DFT-r2SCAN run on yttrium iridium germanide (Y4Ir3Ge) (Pmm2) finished: electrons per atom (filled shells, Y 4d) = 2.0, band centre from the Fermi level (filled shells, Y 4d) = -2.24 eV, electrons per atom (filled shells, Ir 5d) = 8.2, band centre from the Fermi level (filled shells, Ir 5d) = -2.36 eV, electrons per atom (filled shells, Ge 4s) = 1.4, band centre from the Fermi level (filled shells, Ge 4s) = -8.95 eV
DFT-r2SCAN run on NaZn(SO4)F (C2/c) finished: electrons per atom (filled shells, F 2p) = 5.8, band centre from the valence band top (filled shells, F 2p) = -3.22 eV
DFT-r2SCAN run on Ti-Pd-Zn compound TiPd9Zn2 (P4/mmm) finished: electrons per atom (filled shells, Ti 3d) = 2.7, band centre from the Fermi level (filled shells, Ti 3d) = -2.49 eV, electrons per atom (filled shells, Pd 4d) = 9.4, band centre from the Fermi level (filled shells, Pd 4d) = -2.74 eV, electrons per atom (filled shells, Zn 3d) = 10, band centre from the Fermi level (filled shells, Zn 3d) = -6.88 eV
r2SCAN+U run on Mg3Co3(AsO4)4 (P21/c) finished: electrons per atom (filled shells, Co 3d) = 7.2, band centre from the valence band top (filled shells, Co 3d) = -2.59 eV, electrons per atom (filled shells, As 4s) = 0.5, band centre from the valence band top (filled shells, As 4s) = -9.03 eV, electrons per atom (filled shells, As 4p) = 1.2, band centre from the valence band top (filled shells, As 4p) = -5.25 eV
DFT-r2SCAN run on Sr-Ca-Pd-Pt compound Sr2CaPd6Pt3 (R-3m) finished: electrons per atom (filled shells, Pd 4d) = 9.4, band centre from the Fermi level (filled shells, Pd 4d) = -2.74 eV, electrons per atom (filled shells, Pt 5d) = 9.2, band centre from the Fermi level (filled shells, Pt 5d) = -2.64 eV
r2SCAN+rVV10 run on rubidium sodium silver chloride (Rb2NaAgCl5) (Cmc21) finished: electrons per atom (filled shells, Rb 4p) = 6.0, band centre from the valence band top (filled shells, Rb 4p) = -8.95 eV, electrons per atom (filled shells, Ag 4d) = 9.5, band centre from the valence band top (filled shells, Ag 4d) = -3.00 eV, electrons per atom (filled shells, Cl 3p) = 5.7, band centre from the valence band top (filled shells, Cl 3p) = -1.66 eV
r2SCAN+U run on strontium vanadium fluoride (SrV2F6) (P-31m) finished: electrons per atom (filled shells, V 3d) = 3.4, band centre from the valence band top (filled shells, V 3d) = -0.75 eV, electrons per atom (filled shells, F 2p) = 5.7, band centre from the valence band top (filled shells, F 2p) = -6.22 eV
r2SCAN+rVV10 run on SrTeS2 (C2/c) finished: electrons per atom (filled shells, Te 5s) = 1.8, band centre from the valence band top (filled shells, Te 5s) = -11.22 eV, electrons per atom (filled shells, Te 5p) = 3.8, band centre from the valence band top (filled shells, Te 5p) = -2.97 eV, electrons per atom (filled shells, S 3p) = 4.9, band centre from the valence band top (filled shells, S 3p) = -2.66 eV
DFT-r2SCAN run on scandium platinum gallium silicide (ScPtGaSi) (Amm2) finished: electrons per atom (filled shells, Ga 4p) = 2.4, band centre from the Fermi level (filled shells, Ga 4p) = -4.27 eV, electrons per atom (filled shells, Si 3p) = 2.9, band centre from the Fermi level (filled shells, Si 3p) = -4.74 eV
r2SCAN+rVV10 run on C12H12Br2N8 (C2/c) finished: electrons per atom (filled shells, C 2p) = 2.8, band centre from the valence band top (filled shells, C 2p) = -5.16 eV, electrons per atom (filled shells, H 1s) = 0.7, band centre from the valence band top (filled shells, H 1s) = -5.76 eV, electrons per atom (filled shells, N 2p) = 3.2, band centre from the valence band top (filled shells, N 2p) = -4.63 eV
r2SCAN+rVV10 run on C12H14CdCl2N2 (P21/c) finished: electrons per atom (filled shells, N 2p) = 3.5, band centre from the valence band top (filled shells, N 2p) = -3.70 eV, electrons per atom (filled shells, H 1s) = 0.7, band centre from the valence band top (filled shells, H 1s) = -5.06 eV, electrons per atom (filled shells, Cd 4d) = 10, band centre from the valence band top (filled shells, Cd 4d) = -6.19 eV
r2SCAN+rVV10 run on lanthanum cobalt palladium iodide (La4CoPdI2) (P2/m) finished: electrons per atom (filled shells, Pd 4d) = 9.1, band centre from the Fermi level (filled shells, Pd 4d) = -3.94 eV, electrons per atom (filled shells, I 5p) = 5.2, band centre from the Fermi level (filled shells, I 5p) = -4.99 eV
r2SCAN+rVV10 run on Cs3AcSb2Te6 (C2/m) finished: electrons per atom (filled shells, Cs 5p) = 6.0, band centre from the valence band top (filled shells, Cs 5p) = -8.65 eV, electrons per atom (filled shells, Ac 6d) = 1.9, electrons per atom (filled shells, Ac 5f) = 0.4, band centre from the valence band top (filled shells, Ac 5f) = -2.76 eV, electrons per atom (filled shells, Sb 5s) = 2.0
DFT-r2SCAN run on La-Al-Sn compound La5Al2Sn5 (C2/m) finished: electrons per atom (filled shells, Sn 5s) = 1.3, band centre from the Fermi level (filled shells, Sn 5s) = -7.36 eV, electrons per atom (filled shells, Sn 5p) = 2.8, band centre from the Fermi level (filled shells, Sn 5p) = -2.11 eV
DFT-r2SCAN run on SrSO4 (P6422) finished: electrons per atom (filled shells, S 3p) = 1.2, band centre from the valence band top (filled shells, S 3p) = -5.86 eV, electrons per atom (filled shells, O 2p) = 5.0, band centre from the valence band top (filled shells, O 2p) = -2.54 eV
DFT-r2SCAN run on La3Cu4As4O2 (I4/mmm) finished: electrons per atom (filled shells, La 5d) = 1.6, band centre from the Fermi level (filled shells, La 5d) = -3.38 eV, electrons per atom (filled shells, La 4f) = 0.2, band centre from the Fermi level (filled shells, La 4f) = -2.47 eV, electrons per atom (filled shells, Cu 3d) = 9.7, band centre from the Fermi level (filled shells, Cu 3d) = -3.10 eV
DFT-r2SCAN run on rhodium gallium antimonide (Rh5Ga2Sb) (Pbam) finished: electrons per atom (filled shells, Sb 5s) = 1.4, band centre from the Fermi level (filled shells, Sb 5s) = -11.02 eV, electrons per atom (filled shells, Sb 5p) = 3.0, band centre from the Fermi level (filled shells, Sb 5p) = -5.03 eV
DFT-r2SCAN run on lanthanum aluminum titanium sulfide (La3AlTiS7) (P63) finished: electrons per atom (filled shells, La 5d) = 1.7, electrons per atom (filled shells, La 4f) = 0.2, band centre from the valence band top (filled shells, La 4f) = -2.97 eV, electrons per atom (filled shells, Al 3p) = 1.5, electrons per atom (filled shells, Ti 3d) = 2.8, band centre from the valence band top (filled shells, Ti 3d) = -2.04 eV
DFT-r2SCAN run on lanthanum iron nickel silicide (LaFeNiSi2) (I-4m2) finished: electrons per atom (filled shells, Ni 3d) = 8.9, band centre from the Fermi level (filled shells, Ni 3d) = -2.13 eV, electrons per atom (filled shells, Si 3p) = 3.1, band centre from the Fermi level (filled shells, Si 3p) = -3.11 eV
DFT-r2SCAN run on titanium vanadium sulfide (Ti4VS8) (C2/m) finished: electrons per atom (filled shells, Ti 3d) = 2.7, band centre from the Fermi level (filled shells, Ti 3d) = -3.38 eV, electrons per atom (filled shells, V 3d) = 3.8, band centre from the Fermi level (filled shells, V 3d) = -1.96 eV, electrons per atom (filled shells, S 3p) = 4.6, band centre from the Fermi level (filled shells, S 3p) = -3.86 eV
DFT-r2SCAN run on LaSc2S4 (Cmcm) finished: electrons per atom (filled shells, La 5d) = 1.8, electrons per atom (filled shells, La 4f) = 0.2, band centre from the Fermi level (filled shells, La 4f) = -3.34 eV, electrons per atom (filled shells, Sc 3d) = 1.7, electrons per atom (filled shells, S 3p) = 4.7, band centre from the Fermi level (filled shells, S 3p) = -4.64 eV
DFT-r2SCAN run on Mo-Rh-Zn compound Mo2Rh9Zn (P4/mmm) finished: electrons per atom (filled shells, Mo 4d) = 5.0, band centre from the Fermi level (filled shells, Mo 4d) = -3.42 eV, electrons per atom (filled shells, Rh 4d) = 8.2, band centre from the Fermi level (filled shells, Rh 4d) = -3.05 eV, electrons per atom (filled shells, Zn 3d) = 10, band centre from the Fermi level (filled shells, Zn 3d) = -7.01 eV
DFT-r2SCAN run on Zn-Ga-Sn compound Zn2GaSn (I-42d) finished: electrons per atom (filled shells, Zn 3d) = 10, band centre from the Fermi level (filled shells, Zn 3d) = -7.64 eV, electrons per atom (filled shells, Ga 4s) = 1.5, band centre from the Fermi level (filled shells, Ga 4s) = -6.44 eV, electrons per atom (filled shells, Ga 4p) = 2.7, band centre from the Fermi level (filled shells, Ga 4p) = -3.38 eV
DFT-r2SCAN run on Ba3PdGa2 (C2/c) finished: electrons per atom (filled shells, Ga 4p) = 2.9, band centre from the Fermi level (filled shells, Ga 4p) = -1.54 eV